Calculated properties

compound & space group & theory & remark & result \\
\hline
Mn$_{3}$CoFe$_{6}$Ni$_{6}$ & I4mm & HSE & another spin order may be lower & total magnetic moment per formula unit 35.91 μB \\
Sr$_{2}$LaAgHf$_{2}$Zr$_{2}$O$_{12}$ & P1 & r²SCAN & - & total spin moment 0.00 μB/formula unit \\